First-principles data

We ran r2SCAN meta-GGA on InCrS2 [No. 8] and found that its mean Bader basin volume (In) is 29.1 Å³, its mean Bader basin volume (Cr) is 9.6 Å³ and its mean Bader basin volume (S) is 24.0 Å³. When a defect pair of a C dopant on an Al site and a Ca dopant on an Al site (CAl–CaAl) in α-Al2O3 is calculated with HSE06 hybrid DFT (remark: the host may rearrange around C_Al(-2)), the binding energy (positive if they attract) (C_Al(-2) + Ca_Al(-1) → C_Al–Ca_Al(-3)) is 0.14 eV. We ran r2SCAN meta-GGA on a (10-10)-oriented Ba5Ca surface [No. 189] (19.1 Å thick film) (remark: doubtful: the cells may differ in a second way, such as a distortion that only some of them made, so their differences needn't come from the stated change) and found that its mean distance to the nearest neighbour is 4.312 Å, its distance between the film's outermost nuclei is 18.41 Å and its shortest distance between two atoms is 4.256 Å. When ZnAlON [Pmc21] is calculated with r2SCAN meta-GGA (remark: signs depend on the cell's orientation), the ions' part of the Pockels coefficient (r13) is 1.31 pm/V, the ions' part of the Pockels coefficient (r51) is 0.53 pm/V, the ions' part of the Pockels coefficient (r23) is 0.65 pm/V, the ions' part of the Pockels coefficient (r33) is 0.03 pm/V and the ions' part of the Pockels coefficient (r42) is 0.23 pm/V.